Computed values

At the r2SCAN+U level, V4CoNiO12 [P1, #1] shows an average volume per atom of 13.2 A^3/atom.

According to r²SCAN, Al3Ni4Si [P4/mmm, #123] has an average volume per atom of 11.5 A^3/atom.

At the r2SCAN+U level, ZrCrCoO5 [Cc, #9] shows an average volume per atom of 11.0 A^3/atom.

According to GGA-PBEsol, Al5Ti4Ru [P4/mmm, #123] has an average volume per atom of 15.4 A^3/atom.